Simulation summary

Compound & Symmetry & Case & Method & Remark & Result \\
\hline
Y₅P₄S & #87 & - & DFT-r2SCAN & - & resistivity rise at 300 K 0.39 % per K; resistivity at 77 K 1.6 μΩ cm; resistivity of 8nm wire along best of three axes at 300 K 38 μΩ cm; current weighted mean free path at 300 K 19 nm; Drude lifetime at 300 K 23 fs; electronic thermal conductivity by Wiedemann Franz at 300 K 46 W/(m K) \\
Mg₇Hg₈SnSi₁₆As₃₂ & #82 & - & HSEsol & - & magnetic moment 0.00 μB/atom \\
PdCu4 & C2/m & - & EAM (force field) & - & bulk modulus 126 GPa \\
Rb₃Hg₂ZnF₉ & #164 & - & DFT-r2SCAN & - & electron density of states mass 0.42 m_e; effective density of conduction states at 300 K 6.9e+18 per cm³; distance to the next conduction band 2.62 eV; hole mass 1.0 m_e; hole density of states mass 6.8 m_e; effective density of valence states at 300 K 4.5e+20 per cm³ \\
Cd₄SnS₅ & #139 & - & DFT-r2SCAN & - & density of states within about 0.2 eV of the Fermi level 0.085 states/eV per atom \\
amorphous In47Ga37Zn16 oxide & - & - & r²SCAN+rVV10 & a learned potential made the glass; this method failed its lab check; its conductivities tend to be low & Allen-Feldman thermal conductivity at 300 K 0.775 W/(m K); thermal diffusivity at 300 K 0.306 mm²/s \\
Tl₃NbS₄ & #217 & electron transport & HSE06 + SOC & - & highest power factor over relaxation time (300 K) 6.4 ×10¹⁰ W/(m K² s); highest power factor over relaxation time (600 K) 20 ×10¹⁰ W/(m K² s); highest power factor over relaxation time (900 K) 35 ×10¹⁰ W/(m K² s) \\
NiIrF6 & R-3 & - & r²SCAN+U and HSE06 & - & strongest infrared line 558 cm-1; strongest infrared line's intensity 1084 km/mol; total infrared intensity 2083 km/mol; highest polar longitudinal frequency 656 cm-1 \\
TlTaI₆ & #15 & - & r²SCAN+rVV10 & - & mean Bader basin volume (Tl) 30.5 Å³; mean Bader basin volume (Ta) 14.3 Å³; mean Bader basin volume (I) 44.9 Å³ \\
Ca₂Ni₃Ga₄ & #69 & - & DFT-r2SCAN & - & colour CIELAB (L*) 83; colour CIELAB (a*) 0.00; colour CIELAB (b*) 8; colour CIELAB (C*) 8 \\
tetragonal Nb₅Ge₃(110) & - & outermost layer a half-occupied layer of Ge, subsurface 2 Nb & DFT-r2SCAN & - & outer atoms move out from slab middle (Ge) -0.09 Å \\
C₂₀H₂₀Cl₂MnN₄O₂ & #2 & - & r²SCAN+rVV10 & - & Neel temperature 0.88 K; mean field temperature 4.1 K; Curie Weiss temperature -4.1 K; magnon bandwidth 0.42 meV; fastest magnon speed 0.41 km/s \\